First-principles data

Task: estimate the r2SCAN + SOC result for Bi3TeCl7 (P3m1).
Answer: valence-band spin splitting 190 meV and spin-splitting energy ΔE (CB) 0.00 meV

Q: What does r²SCAN give for LaBiAl2O6 (Imm2) (at 600 K)?
A: The wavenumber below which modes carry 50% of the heat in a polycrystal with 100 nm grains is 200 cm⁻¹ and the wavenumber below which modes carry 90% of the heat in a polycrystal with 100 nm grains is 535 cm⁻¹.

Q: What does SevenNet-0 (machine-learned potential) give for NbPt2Co (P4/mmm)?
A: The lowest ω_opt(Γ) (< 0 if imaginary) is 57.78 cm⁻¹.

Task: estimate the r2SCAN+U result for FeP3O9 (Cc).
Answer: magnetization M 0.00 Bohr magnetons per atom

Task: estimate the HSE result for a C self-interstitial paired with Mg on a lattice site in diamond (C) (remark: Mg_C–C_i(0) has rearranged away from the named sites).
Answer: metastable ε(0/-) − Ev 2.81 eV and metastable Ec − ε(0/-) 2.50 eV

Task: estimate the GGA-PBEsol result for ordered InP0.125As0.875 (R3m).
Answer: elastic stiffness constant C33 104.7 GPa, elastic stiffness constant C44 23.20 GPa, Poisson's ratio from the Hill-averaged bulk and shear moduli 0.298 and hardness (Vickers, empirical estimate) 4.002 GPa

Q: What does r2SCAN+U give for Bi2NiInO6 (Pc)?
A: The atomic volume is 12.8 Å^3/atom.

Q: What does r²SCAN give for Nb2Ni2Sn (P4_2/mnm)?
A: The avg. Bader vol. (Nb) is 14.6 Å³, the avg. Bader vol. (Ni) is 13.7 Å³ and the avg. Bader vol. (Sn) is 20.0 Å³.